Q: What does DFT (r2SCAN) give for Hf9Ni11 (I4/m)?
A: The Hf 5d projected DOS at the Fermi level (states/eV per Hf atom) is 0.52 and the Ni 3d projected DOS at the Fermi level (states/eV per Ni atom) is 0.30.

Task: estimate the DFT (r2SCAN) result for ordered Sn₀.₅Ge₀.₅Te (010) (Pm).
Answer: specific surface energy 0.23 J/m^2

Q: What does DFT (r2SCAN) give for RbSr₂SbO₅ (Immm)?
A: The electron effective mass along a is 0.39 m₀, the m_e*[001] is 0.40 m₀ and the effective mass of electrons along the crystallographic b axis is 0.60 m₀.

Task: estimate the r²SCAN+rVV10 result for CuAl₂SbO₆ (R3).
Answer: ρ 5.69 g/cm^3, energy above the lowest-energy combination of other phases 148 meV atom⁻¹ and cohesive energy of the solid 5.36 eV per atom

Task: estimate the DFT (r2SCAN) result for Cs₇Au₄At (Cm).
Answer: product of resistivity and electron mean free path along the least favourable axis 223 ×10⁻¹⁶ Ω m²

Q: What does LDA+U give for a neutral vacant O site (Va_O) (site 2 of 2) in Mg₂PbMnO₆ (R3) (calculated in a cell of 40 atoms)?
A: The total spin magnetic moment of the cell is 12 μ_B and the maximum atom-resolved spin moment is 2.968 μ_B.

Task: estimate the DFT (r2SCAN) result for ZrNb₂Rh₅ (Pbam).
Answer: calculated band gap 0.00 eV

Task: estimate the DFT (r2SCAN) result for MgHgSi2O6 (C2/c).
Answer: B_0 102 GPa

Q: What does LMBJ give for NaBaHgBi (F4̄3m) ((111) biaxial strain, ε = +1%)?
A: The calculated band gap is 1.03 eV.

Task: estimate the r²SCAN with HSE06 band edges result for a Mg-for-Y substitution (Mg_Y) in Y₄Al₂O₉ (P2₁/c) (Wyckoff position 4e at (0.34, 0.13, 0.94)) (remark: further charges may be stable).
Answer: zero-phonon transition energy for electron capture by the q = 0 defect 4.51 eV, reorganisation energy λ for electron capture by a centre of charge 0 1.31 eV, mean phonon energy E_ph for capture of an electron by the 0 charge state 59 meV, lower bound on the electron–phonon coupling strength (Huang–Rhys S) for electron capture at defect charge 0 22.2, classical barrier for nonradiative electron capture in the 0 charge state 1.95 eV and PL band maximum ħω_max for radiative capture of a CBM electron in charge state 0 3.20 eV

Task: estimate the DFT (r2SCAN) result for Ta₂NbB₄ (Immm) (remark: metallic, and in good metals electrons carry most of the heat).
Answer: Wiedemann–Franz estimate of κ_e at T = 300 K 78 W/(m·K), B/G 1.35, compressional wave velocity 7.25 km/s, sound velocity v_T (shear mode) 4.43 km/s, average speed of sound 4.89 km/s, T_D 668 K and κ_min 1.9 W/(m·K)

Task: estimate the HSE06+SOC result for hole carriers in ordered ZnTe₀.₁₂₅Se₀.₈₇₅ (F4̄3m).
Answer: 300 K Seebeck coefficient when doped to 1e+18 carriers per cubic centimeter 485 uV/K, 300 K Seebeck coefficient when doped to 1e+19 carriers per cubic centimeter 290 uV/K, 300 K Seebeck coefficient when doped to 1e+20 carriers per cubic centimeter 120 uV/K and 300 K Seebeck coefficient when doped to 1e+21 carriers per cubic centimeter 38 uV/K

Q: What does DFT (r2SCAN) give for CrNi9Ge2 (P4/mmm)?
A: The ε″ (interband, 0.5 eV) is 67, the ε″ (interband, 0.75 eV) is 65, the ε″ (interband, 1 eV) is 66, the ε″ (interband, 1.25 eV) is 57, the ε″ (interband, 1.5 eV) is 51 and the ε″ (interband, 2 eV) is 25.

Q: What does r²SCAN with HSE06 band edges give for Li on Sr's site in tetragonal SrZrO3 (I4/mcm) (remark: further charges may be stable; The perfect crystal gains by a distortion that a defect or a carrier set off in another calculation, so it is probably unstable at 0 K, and these numbers are for the undistorted form)?
A: The (0/-) acceptor level above the valence band is 1.03 eV and the (0/-) acceptor level below the conduction band is 4.19 eV.

Task: estimate the DFT (r2SCAN) result for SrBe₂P₂ (001) (I4/mmm).
Answer: specific surface energy 0.73 J/m^2

Q: What does DFT (PBEsol) give for MgCdZn₃S₅ (R3m)?
A: The frequency of the lowest Γ-point optical mode (negative values denote imaginary frequencies) is 35.47 1/cm, the ⟨ε_∞⟩ is 5.718 and the directionally averaged long-wavelength refractive index is 2.391.

Q: What does r²SCAN+rVV10 give for SmGaSb₂ (C222₁)?
A: The free-carrier plasma frequency is 3.31 eV, the r.m.s. Fermi speed is 7.34 ×10⁵ m/s, the product of resistivity and mean free path is 39.4 ×10⁻¹⁶ Ω m², the min. plasma freq. is 1.17 eV, the maximum plasma frequency is 3.98 eV and the ρ × λ (best axis) is 26.7 ×10⁻¹⁶ Ω m².

Task: estimate the DFT (r2SCAN) result for the (10-11) surface of LiZnInF6 (P321).
Answer: specific surface energy 0.62 J/m^2

Q: What does DFT (r2SCAN) give for KNa₃In₉ (Cmce)?
A: The V_zz at the K nucleus is 1.67 ×10²¹ V/m², the η of the EFG at K is 0.29, the K quadrupolar coupling constant C_Q (absolute value) is 2.44 MHz and the highest pure quadrupole resonance frequency of potassium is 1.24 MHz.

Task: estimate the DFT (r2SCAN) result for Y2Pt2Cu (Immm).
Answer: bandwidth of hyperbolic dispersion 0.00 eV and mean imaginary part of the interband dielectric function from 800 to 2500 nm 32

Q: What does DFT (r2SCAN) give for SrCaPd₂Ga₄ (Amm2)?
A: The bare Drude plasma energy is 4.81 eV, the minimum principal-axis bare plasma energy ħω_p,min is 4.15 eV, the first (lowest) plasmon energy is 12.68 eV, the −Re(ε)/Im(ε) at a wavelength of 633 nm is 0.50, the fraction of incident sunlight absorbed by an opaque specimen is 37 % and the luminous transmittance T_lum for a 10 nm thin film is 36 %.

Task: estimate the DFT (r2SCAN) result for CaPtSi (P2₁/c).
Answer: ε″ (interband, 0.5 eV) 20, ε″ (interband, 0.75 eV) 21, ε″ (interband, 1 eV) 24, ε″ (interband, 1.25 eV) 28, ε″ (interband, 1.5 eV) 29 and ε″ (interband, 2 eV) 18

Q: What does r²SCAN+rVV10 give for RbNa2InBr4 (P2/m)?
A: The average Bader charge of Rb is 0.83 e, the average Bader charge of Na is 0.88 e, the average Bader charge of In is 0.70 e and the average Bader charge of Br is -0.82 e.

Task: estimate the r²SCAN+rVV10 result for a configurationally random alloy of Sn₀.₆₁₉Pt₀.₃₈₁Se₂ (P3̄m1).
Answer: formation energy -0.46 eV per atom